crystal & symmetry & functional & result \\
\hline
LaPdAgSi2 & I-4m2 & r²SCAN & Vzz at the La nucleus 2.35 ×10²¹ V/m²; electric field gradient asymmetry η at the lanthanum nucleus 0.00; La quadrupolar coupling constant CQ (absolute value) 11.7 MHz; highest nuclear quadrupole resonance frequency of lanthanum 2.51 MHz; Vzz at the Pd nucleus -0.62 ×10²¹ V/m²; electric field gradient asymmetry η at the palladium nucleus 0.00 \\
AlCu5 & C2/m, monoclinic & r²SCAN & Vzz at the Al nucleus 0.26 ×10²¹ V/m²; electric field gradient asymmetry η at the aluminum nucleus 0.84; Al quadrupolar coupling constant CQ (absolute value) 0.911 MHz; highest nuclear quadrupole resonance frequency of aluminum 0.247 MHz \\
La2NiRu & Amm2 & r²SCAN & Vzz at the Ni nucleus 4.52 ×10²¹ V/m²; electric field gradient asymmetry η at the nickel nucleus 0.11; Ni quadrupolar coupling constant CQ (absolute value) 17.7 MHz; highest nuclear quadrupole resonance frequency of nickel 8.87 MHz; Vzz at the Ru nucleus 3.67 ×10²¹ V/m²; electric field gradient asymmetry η at the ruthenium nucleus 0.54 \\
C12H8CaN2O6 & P21/c & r²SCAN+rVV10 & Vzz at the Ca nucleus -1.31 ×10²¹ V/m²; electric field gradient asymmetry η at the calcium nucleus 0.93; Ca quadrupolar coupling constant CQ (absolute value) 1.29 MHz; highest nuclear quadrupole resonance frequency of calcium 0.251 MHz; Vzz at the N nucleus 3.98 ×10²¹ V/m²; electric field gradient asymmetry η at the nitrogen nucleus 0.03 \\
Au3Ca2Ge4In & P-4m2, tetragonal & r²SCAN & Vzz at the Ca nucleus 1.53 ×10²¹ V/m²; electric field gradient asymmetry η at the calcium nucleus 0.07; Ca quadrupolar coupling constant CQ (absolute value) 1.51 MHz; highest nuclear quadrupole resonance frequency of calcium 0.324 MHz; Vzz at the In nucleus -7.55 ×10²¹ V/m²; electric field gradient asymmetry η at the indium nucleus 0.00 \\
ordered AuGa0.5Al0.5 & P21/c, monoclinic & r²SCAN & Vzz at the Ga nucleus -2.75 ×10²¹ V/m²; electric field gradient asymmetry η at the gallium nucleus 0.99; Ga quadrupolar coupling constant CQ (absolute value) 11.4 MHz; highest nuclear quadrupole resonance frequency of gallium 6.53 MHz; Vzz at the Al nucleus 1.88 ×10²¹ V/m²; electric field gradient asymmetry η at the aluminum nucleus 0.31 \\
MnRh2Ta & I4/mmm, tetragonal & r²SCAN & Vzz at the Ta nucleus -1.73 ×10²¹ V/m²; electric field gradient asymmetry η at the tantalum nucleus 0.00; Ta quadrupolar coupling constant CQ (absolute value) 133 MHz; highest nuclear quadrupole resonance frequency of tantalum 28.4 MHz; Vzz at the Mn nucleus -0.56 ×10²¹ V/m²; electric field gradient asymmetry η at the manganese nucleus 0.00 \\
ordered Sr0.5Ca0.5Ga & Cmcm, orthorhombic & r²SCAN & Vzz at the Sr nucleus -3.55 ×10²¹ V/m²; electric field gradient asymmetry η at the strontium nucleus 0.47; Sr quadrupolar coupling constant CQ (absolute value) 26.2 MHz; highest nuclear quadrupole resonance frequency of strontium 4.28 MHz; Vzz at the Ca nucleus 2.00 ×10²¹ V/m²; electric field gradient asymmetry η at the calcium nucleus 0.01 \\
As2CoMn & Pnnm, orthorhombic & r²SCAN & Vzz at the Mn nucleus -3.61 ×10²¹ V/m²; electric field gradient asymmetry η at the manganese nucleus 0.17; Mn quadrupolar coupling constant CQ (absolute value) 28.8 MHz; highest nuclear quadrupole resonance frequency of manganese 8.59 MHz; Vzz at the Co nucleus 2.31 ×10²¹ V/m²; electric field gradient asymmetry η at the cobalt nucleus 0.41 \\
In3Mg3NiRh2 & P-62m, hexagonal & r²SCAN & Vzz at the Mg nucleus 1.03 ×10²¹ V/m²; electric field gradient asymmetry η at the magnesium nucleus 0.98; Mg quadrupolar coupling constant CQ (absolute value) 4.95 MHz; highest nuclear quadrupole resonance frequency of magnesium 1.31 MHz; Vzz at the Ni nucleus 1.26 ×10²¹ V/m²; electric field gradient asymmetry η at the nickel nucleus 0.00 \\
FLiO4SiSr2 & P21/m, monoclinic & r²SCAN & Vzz at the Li nucleus 0.164 ×10²¹ V/m²; electric field gradient asymmetry η at the lithium nucleus 0.58; Li quadrupolar coupling constant CQ (absolute value) 0.158 MHz; highest nuclear quadrupole resonance frequency of lithium 0.084 MHz; Vzz at the Si nucleus -1.35 ×10²¹ V/m²; electric field gradient asymmetry η at the silicon nucleus 0.28 \\
Cu2O9Ra4Sc2 & Fmmm, orthorhombic & r²SCAN+U & Vzz at the Ra nucleus 29.5 ×10²¹ V/m²; electric field gradient asymmetry η at the radium nucleus 0.82; Vzz at the Cu nucleus 7.19 ×10²¹ V/m²; electric field gradient asymmetry η at the copper nucleus 0.59; Cu quadrupolar coupling constant CQ (absolute value) 38.2 MHz; highest nuclear quadrupole resonance frequency of copper 20.2 MHz \\
Cu2LiP2Y & P-3m1, trigonal & r²SCAN & Vzz at the Li nucleus 0.03 ×10²¹ V/m²; Vzz at the Y nucleus 0.17 ×10²¹ V/m²; electric field gradient asymmetry η at the yttrium nucleus 0.00; Vzz at the Cu nucleus 3.62 ×10²¹ V/m²; electric field gradient asymmetry η at the copper nucleus 0.00; Cu quadrupolar coupling constant CQ (absolute value) 19.2 MHz \\
N3Y4 & Pm-3m, cubic & r²SCAN & Vzz at the N nucleus -0.87 ×10²¹ V/m²; electric field gradient asymmetry η at the nitrogen nucleus 0.00; N quadrupolar coupling constant CQ (absolute value) 0.429 MHz; highest nuclear quadrupole resonance frequency of nitrogen 0.322 MHz \\
CsF6FeIn & C2, monoclinic & r²SCAN+U & Vzz at the In nucleus 3.14 ×10²¹ V/m²; electric field gradient asymmetry η at the indium nucleus 0.08; In quadrupolar coupling constant CQ (absolute value) 58.7 MHz; highest nuclear quadrupole resonance frequency of indium 9.78 MHz \\
Am2O6RaSr & P21/m, monoclinic & r²SCAN & Vzz at the Ra nucleus -8.27 ×10²¹ V/m²; electric field gradient asymmetry η at the radium nucleus 0.80; Vzz at the Sr nucleus -7.63 ×10²¹ V/m²; electric field gradient asymmetry η at the strontium nucleus 0.29; Sr quadrupolar coupling constant CQ (absolute value) 56.3 MHz; highest nuclear quadrupole resonance frequency of strontium 9.32 MHz \\